- cubic Cr1 Mn2 Pd1 [Fm-3m]: r2SCAN meta-GGA unit cell volume 237.3 Å³, number of atoms in the cell 16, volume per atom 14.83 Å³
- SnSe [R-3m]: r2SCAN+rVV10 unit cell volume (hexagonal axes) 344.0 Å³, number of formula units Z 6, volume per atom 28.66 Å³
- HfCu2 [I4/mmm]: r2SCAN meta-GGA volume of the unit cell (Z = 2) 89.04 Å³
- orthorhombic Au1 Ba1 Ge3 Sr1 [Fmmm]: r2SCAN meta-GGA unit cell volume 1274 Å³, number of formula units Z 8, volume per atom 26.55 Å³
- monoclinic Lu6 N2 O3 [C2/m]: r2SCAN meta-GGA unit cell volume 313.4 Å³, number of atoms in the cell 22
- honeycomb Na2IrO3: r2SCAN+D4 unit cell volume (Z = 4) 267.8 Å³, volume per atom 11.16 Å³
- hexagonal Ga2 Ti1 [P6/mmm]: r2SCAN meta-GGA unit cell volume (3 atoms) 46.62 Å³
- Sn2CGe [Pmc21]: DFT (PBEsol) unit cell volume 171.5 Å³, number of atoms in the cell 8
- C5H5FIN [P21/m]: PET-MAD-S 1.6+D3(BJ) (machine-learned potential) (remark: doubtful: it relaxed to a cell whose proportions differ from the given one's by over 8%) cell volume V 352.7 Å³, number of atoms in the cell 26, volume per atom 13.57 Å³
- monoclinic Al1 Ga3 La3 [C2/m]: r2SCAN meta-GGA unit cell volume 729.4 Å³, number of formula units Z 4, volume per atom 26.05 Å³
- orthorhombic Hg2 O3 Te1 [Pma2]: PBE+D3(BJ) unit cell volume (12 atoms) 240.4 Å³
- rhombohedral Cd4 P3 Rb1 [R-3m]: PET-OMat-S (machine-learned potential) conventional cell volume (hexagonal axes) 626.1 Å³, number of formula units Z 3
- Nb6InGa [Pm-3]: DFT (PBEsol) conventional cell volume 139.6 Å³, number of formula units Z 1
- antiperovskite Ti3InC [Pm-3m]: DFT (PBEsol) conventional cell volume (5 atoms) 73.99 Å³
- tetragonal Ca1 Sc2 Te4 [I422]: AM05 unit cell volume (14 atoms) 458.1 Å³, volume per atom 32.72 Å³
- monoclinic Cs1 Sb1 Se2 [P2_1/c]: BLYP unit cell volume (16 atoms) 709.0 Å³, volume per atom 44.31 Å³
- trigonal C3 Cl2 Zr4 [P-3m1]: r2SCAN meta-GGA unit cell volume 147.2 Å³, number of atoms in the cell 9, volume per atom 16.36 Å³
- HfMoC2 [R3m]: DFT (PBE) unit cell volume (hexagonal axes, Z = 3) 171.2 Å³
- rhombohedral Mg1 Pb2 Sn1 Te4 [R3m]: CHGNet 0.3.0 (machine-learned potential) unit cell volume (hexagonal axes, 24 atoms) 784.5 Å³, volume per atom 32.69 Å³
- rhombohedral Fe1 In2 Mn1 O6 [R3]: PET-OMat-S (machine-learned potential) (remark: not the ground state) unit cell volume (hexagonal axes, 30 atoms) 353.8 Å³
- full-Heusler HfRh2In: DFT (PBEsol) volume of the unit cell (16 atoms) 262.0 Å³
- monoclinic Lu1 O7 Sc1 Si2 [C2]: DFT (PBE) unit cell volume 272.0 Å³, number of atoms in the cell 22, volume per atom 12.36 Å³
- Sr3OsO7 [P4/mbm]: r2SCAN meta-GGA conventional cell volume 306.5 Å³, number of atoms in the cell 22, volume per atom 13.93 Å³
- cubic Ag7 Sc1 [Fm-3m]: r2SCAN meta-GGA volume of the unit cell (32 atoms) 569.6 Å³
- hexagonal Ge1 Ni7 [P-6m2]: r2SCAN meta-GGA (remark: doubtful) conventional cell volume 86.53 Å³, number of formula units Z 1
- orthorhombic Ge6 Nb2 W1 [C222]: DFT (PBE) unit cell volume 290.0 Å³, number of atoms in the cell 18
- ZrAl2Si [I-4m2]: r2SCAN meta-GGA cell volume V 131.4 Å³, number of formula units Z 2
- LaYS2 [P4/mmm]: r2SCAN meta-GGA cell volume 93.76 Å³, number of atoms in the cell 4, volume per atom 23.44 Å³
- orthorhombic Ba6 Ir1 Sr3 [Cmcm]: r2SCAN meta-GGA conventional cell volume (Z = 4) 2292 Å³, volume per atom 57.31 Å³
- orthorhombic C4 In8 S2 Se1 Te1 [Imm2]: PET-OMAD-S (machine-learned potential) unit cell volume (32 atoms) 569.2 Å³, volume per atom 17.79 Å³
- hexagonal As1 Au1 N2 Ti4 [P-6m2]: SevenNet-l3i5 (machine-learned potential) unit-cell volume (Z = 1) 107.0 Å³, volume per atom 13.38 Å³
- CsCaBr3 [P63/mmc]: PBE+D3 unit-cell volume (Z = 2) 377.7 Å³